Computed values

According to DFT-r2SCAN, calcium gallium nitride (Ca3Ga3N5) in P-1 has a unit cell volume (22 atoms) of 303.4 Å³.